We ran r2SCAN+rVV10 on triclinic SnS [P-1, #2] and found that its hole mass (at 2° from [1−10]) is 0.16 m_e, its hole mass (at 10° from [111]) is 0.39 m_e and its hole mass (at 20° from the normal to the ab plane) is 0.82 m_e. We ran r2SCAN+rVV10 on monoclinic TeSe2 [P21/c, #14] and found that its hole mass (at 7° from [101]) is 0.53 m_e, its hole mass (along b) is 0.75 m_e and its hole mass (at 21° from [10−1]) is 3.5 m_e. When monoclinic Zn3Mo2O9 [P21/m, #11] is calculated with r2SCAN, the hole mass (along b) is 1.2 m_e, the hole mass (along a) is 3.5 m_e and the hole mass (normal to the ab plane) is 25 m_e. We ran r2SCAN+U on orthorhombic Ba4CaMo3O12 [Immm, #71] and found that its hole mass (along b) is 1.9 m_e, its hole mass (along c) is 4.7 m_e and its hole mass (along a) is 24 m_e. We ran r2SCAN+rVV10 on TlAg2SrCl8 [P2/m] and found that its hole mass (along b) is 1.6 m_e, its hole mass (at 10° from [101]) is 7.2 m_e and its hole mass (at 7° from [10−1]) is 39 m_e. We ran r2SCAN+rVV10 on triclinic C12H7Cl3 [P-1, #2] and found that its hole mass (at 6° from a) is 1.4 m_e and its hole mass (at 8° from b) is 7.1 m_e. When rhombohedral NaLiCd2Cl6 [R3, #146] is calculated with r2SCAN, the hole mass (in the ab plane) is 5.0 m_e and the hole mass (along c) is 3.8 m_e. When rhombohedral AlCrV2O6 [R3, #146] is calculated with r2SCAN+U, the hole mass (in the ab plane) is 7.2 m_e and the hole mass (along c) is 5.0 m_e. When double perovskite La2FeCrO6 [P21/c, #14] is calculated with r2SCAN+U, the hole mass (along b) is 3.9 m_e, the hole mass (at 15° from the normal to the bc plane) is 5.2 m_e and the hole mass (at 15° from c) is 6.1 m_e. We ran r2SCAN+rVV10 on Li2In2Se3S [C2] and found that its hole mass (at 17° from a) is 0.39 m_e, its hole mass (along b) is 1.1 m_e and its hole mass (at 17° from the normal to the ab plane) is 4.1 m_e. When triclinic GdMo16O44 [P1, #1] is calculated with r2SCAN+U, the hole mass (along [101]) is 0.73 m_e. We ran r2SCAN on monoclinic GeIrSe [P21/c, #14] and found that its hole mass (at 8° from the normal to the bc plane) is 0.23 m_e, its hole mass (along b) is 0.67 m_e and its hole mass (at 8° from c) is 0.86 m_e. When trigonal LiPbMoF6 [P-31c, #163] is calculated with r2SCAN+U, the hole mass (in the ab plane) is 3.7 m_e and the hole mass (along c) is 1.9 m_e. We ran r2SCAN+rVV10 on C28H16Cu2FeN12 [P-1] and found that its hole mass (at 9° from [1−10]) is 6.2 m_e and its hole mass (at 17° from [110]) is 7.8 m_e. We ran r2SCAN+rVV10 on triclinic C21H15N3O [P-1, #2] and found that its hole mass (at 7° from a) is 7.2 m_e and its hole mass (at 6° from the normal to the ab plane) is 33 m_e. When rhombohedral LiRh(CO3)2 [R-3, #148] is calculated with r2SCAN, the hole mass (in the ab plane) is 5.9 m_e and the hole mass (along c) is 10 m_e. When NaB3SeO7 [P21/c] is calculated with r2SCAN, the hole mass (at 5° from the normal to the ab plane) is 2.3 m_e and the hole mass (at 5° from a) is 13 m_e. We ran r2SCAN+rVV10 on monoclinic RbTlHfS3 [P21/m, #11] and found that its hole mass (at 4° from a) is 0.26 m_e, its hole mass (along b) is 2.7 m_e and its hole mass (at 4° from the normal to the ab plane) is 6.0 m_e. We ran r2SCAN on monoclinic KSc(SO4)2 [C2/m, #12] and found that its hole mass (along b) is 2.1 m_e and its hole mass (at 17° from [10−1]) is 3.5 m_e. We ran r2SCAN on orthorhombic AlSnO(BO3) [Pnma, #62] and found that its hole mass (along c) is 0.84 m_e, its hole mass (along b) is 1.3 m_e and its hole mass (along a) is 2.1 m_e. We ran r2SCAN+U+rVV10 on NiSb2F8·6H2O [P21/c] and found that its hole mass (along b) is 15 m_e and its hole mass (at 12° from [10−1]) is 38 m_e. When Li2BaGeTeSe3 [Cm] is calculated with r2SCAN+rVV10, the hole mass (at 15° from [101]) is 0.51 m_e, the hole mass (along b) is 0.74 m_e and the hole mass (at 2° from [10−1]) is 1.5 m_e. We ran r2SCAN+rVV10 on monoclinic C4H6NiS6 [P21/c, #14] and found that its hole mass (along a) is 1.7 m_e, its hole mass (along b) is 2.3 m_e and its hole mass (normal to the ab plane) is 12 m_e. We ran r2SCAN+rVV10 on InSe3 [P1] and found that its hole mass (at 2° from a) is 0.36 m_e, its hole mass (at 3° from c) is 3.7 m_e and its hole mass (at 3° from the normal to the ac plane) is 26 m_e.